DFT results

At the DFT-r2SCAN level, tetragonal AsCaPt3 [I4mm] shows a ρλ product along the least favorable axis of 17.4 ×10⁻¹⁶ Ω m².
At the DFT-r2SCAN level, tetragonal Ni2SbSnTi2 [I-42d] shows a ρλ product along the least favorable axis of 20.3 ×10⁻¹⁶ Ω m².
At the DFT-r2SCAN level, trigonal CHgNbZr [P-3m1] shows a ρλ product along the least favorable axis of 52.9 ×10⁻¹⁶ Ω m².
At the DFT-r2SCAN level, Ni2In-type GeMnNi shows a ρλ product along the least favorable axis of 26.3 ×10⁻¹⁶ Ω m².
According to DFT-r2SCAN, Zr4PtAu [P4/mcc] has a ρλ product along the least favorable axis of 26.2 ×10⁻¹⁶ Ω m².
According to r2SCAN+rVV10, monoclinic Bi4Sr3Zn2 [C2/m] has a ρλ product along the least favorable axis of 233 ×10⁻¹⁶ Ω m².
According to DFT-r2SCAN, rhombohedral FeMnNZn [R3m] has a ρλ product along the least favorable axis of 23.8 ×10⁻¹⁶ Ω m².
At the DFT-r2SCAN level, monoclinic Cr3MnZr2 [C2/m] shows a ρλ product along the least favorable axis of 22.3 ×10⁻¹⁶ Ω m² and a degree of spin polarization of the current of 8 %.
At the r2SCAN+rVV10 level, monoclinic AsSeSn4Te2 [P2/m] shows a ρλ product along the least favorable axis of 26.0 ×10⁻¹⁶ Ω m².
According to DFT-r2SCAN, tetragonal As4CaPd3Sr2 [P-4m2] has a ρλ product along the least favorable axis of 71.5 ×10⁻¹⁶ Ω m².
According to DFT-r2SCAN, monoclinic Au8In2Mg [C2/m] has a ρλ product along the least favorable axis of 16.8 ×10⁻¹⁶ Ω m².
At the DFT-r2SCAN level, Ho2AlSi2 [Immm] shows a ρλ product along the least favorable axis of 25.9 ×10⁻¹⁶ Ω m².
At the DFT-r2SCAN level, orthorhombic Mn12Ta [Fmm2] shows a ρλ product along the least favorable axis of 58.7 ×10⁻¹⁶ Ω m² and a degree of spin polarization of the current of 4 %.
According to DFT-r2SCAN, orthorhombic MoTa2Zr [Immm] has a ρλ product along the least favorable axis of 10.4 ×10⁻¹⁶ Ω m².
At the DFT-r2SCAN level, trigonal Ba3MgO9Pt2 [P-3m1] shows a ρλ product along the least favorable axis of 52.0 ×10⁻¹⁶ Ω m² and a degree of spin polarization of the current of -100 %.
According to DFT-r2SCAN, orthorhombic AgAuY [Cmcm] has a ρλ product along the least favorable axis of 20.1 ×10⁻¹⁶ Ω m².
At the DFT-r2SCAN level, tetragonal Au2CaZn6 [P4/mmm] shows a ρλ product along the least favorable axis of 14.9 ×10⁻¹⁶ Ω m².
According to DFT-r2SCAN, tetragonal AlNbPt5 [P4/mmm] has a ρλ product along the least favorable axis of 65.8 ×10⁻¹⁶ Ω m².
According to DFT-r2SCAN, orthorhombic As2CuLa [Fmm2] has a ρλ product along the least favorable axis of 493 ×10⁻¹⁶ Ω m².
At the DFT-r2SCAN level, HfZrZn2In [Amm2] shows a ρλ product along the least favorable axis of 21.9 ×10⁻¹⁶ Ω m².
According to DFT-r2SCAN, tetragonal As4Ca2IrPd3 [P-4m2] has a ρλ product along the least favorable axis of 29.9 ×10⁻¹⁶ Ω m².
At the DFT-r2SCAN level, La3Rh3Si2 [Pnma] shows a ρλ product along the least favorable axis of 78.1 ×10⁻¹⁶ Ω m².
According to DFT-r2SCAN, Ca3Cu2Ge4 [C2/m] has a ρλ product along the least favorable axis of 50.0 ×10⁻¹⁶ Ω m².
According to DFT-r2SCAN, tetragonal La2MnP4Pd3 [P-4m2] has a ρλ product along the least favorable axis of 50.2 ×10⁻¹⁶ Ω m².